DFT results

r2SCAN meta-GGA gives AgGaAl (F-43m) (spin-orbit: if heavy) a logarithmic mean energy of the phonons that couple in r2SCAN, with any correction for spin-orbit coupling of 7.6 meV, a London penetration depth without defects in r2SCAN, with any correction for spin-orbit coupling of 32 nm, a coherence length without defects in r2SCAN, with any correction for spin-orbit coupling of 410 nm, a spread of the superconducting gap over the Fermi surface in r2SCAN, with any correction for spin-orbit coupling of 33 % and a product of λ and the phonons' mean square energy in r2SCAN, with any correction for spin-orbit coupling of 153 meV².